DFT results

| Compound | Symmetry | Method | Optical reflectivity R at 450 nm [%] | Optical reflectivity R at 550 nm [%] | Optical reflectivity R at 633 nm [%] | Optical reflectivity R at 650 nm [%] |
|---|---|---|---|---|---|---|
| monoclinic Zn3PtSc | #11 | r²SCAN | 52 | 55 | 62 | 63 |